Task: estimate the r2SCAN result for Ba2LuTcO6 (Fm-3m).
Answer: mean atomic volume 14.3 Å^3/atom

Q: What does HSE06 give for Al4BP5 (R3m)?
A: The mean atomic volume is 18.8 Å^3/atom.

Task: estimate the r2SCAN result for Zn$_9$Co$_2$La (I4$_1$/amd).
Answer: mean atomic volume 15.2 Å^3/atom

Q: What does r²SCAN+U give for CoNiAc$_2$O$_6$ (R$\bar{3}$)?
A: The mean atomic volume is 12.0 Å^3/atom.

Q: What does r2SCAN give for GaTi$_2$Zr (P4/mmm)?
A: The mean atomic volume is 17.9 Å^3/atom.

Task: estimate the r²SCAN+rVV10 result for HfBa$_2$Se$_2$S$_2$ (I4/mmm).
Answer: mean atomic volume 28.5 Å^3/atom

Q: What does r2SCAN give for Er3AlC (Pm-3m)?
A: The mean atomic volume is 22.2 Å^3/atom.

Q: What does HSE06 give for Pt$_5$PdCo$_2$ (I4/mmm) (+2.4% strain applied along the [001] axis)?
A: The mean atomic volume is 14.7 Å^3/atom.

Q: What does r2SCAN give for PuBa$_3$Sb$_2$O$_9$ (P$\bar{3}$m1)?
A: The mean atomic volume is 15.7 Å^3/atom.

Q: What does r2SCAN give for Pt$_3$PdNi$_3$ (R$\bar{3}$)?
A: The mean atomic volume is 13.5 Å^3/atom.

Task: estimate the r²SCAN+U result for NaMn2Al5O12 (Pbam).
Answer: mean atomic volume 9.8 Å^3/atom

Q: What does r2SCAN give for PtPd$_3$ (Pmm2)?
A: The mean atomic volume is 15.1 Å^3/atom.

Task: estimate the r²SCAN+rVV10 result for Mg2O(CN2) (P63/mmc).
Answer: mean atomic volume 10.0 Å^3/atom

Q: What does HSE12s give for Pb$_5$SSe$_4$ (C2/m)?
A: The mean atomic volume is 28.7 Å^3/atom.

Q: What does HSE06 give for YScCu (I4mm)?
A: The mean atomic volume is 22.9 Å^3/atom.

Task: estimate the PET-OMAD-S (machine-learned potential) result for In$_4$V$_2$Hf (I4/mmm).
Answer: mean atomic volume 18.9 Å^3/atom